Calculated properties

Task: estimate the hybrid DFT (HSE06) result for the P–vacancy complex (P_{Te}–v_{Cd}) in zinc-blende CdTe [F-43m, #216] (remark: P_Te–v_Cd can rearrange into a lower defect; shallow levels aren't counted).
Answer: lowest stable charge -2 e

Q: What does hybrid DFT (HSE06) give for the N–vacancy complex (N_{O}–v_{O}) in cubic Y2O3 (remark: shallow levels aren't counted)?
A: The lowest stable charge is -2 e.